- Nd3AlS6 (Cmc21): r2SCAN+rVV10 shifted to the HSE06 gap refractive index at long wavelengths 2.39, electronic permittivity 5.70, refractive index at 589 nm 2.51, birefringence at long wavelengths 0.050, birefringence at 589 nm 0.065, Abbe number 14
- NiUO4 (Imma): r2SCAN+U shifted to the HSE06 gap refractive index at 589 nm (along a) 2.43, refractive index at 589 nm (along b) 2.45, refractive index at 589 nm (along c) 2.21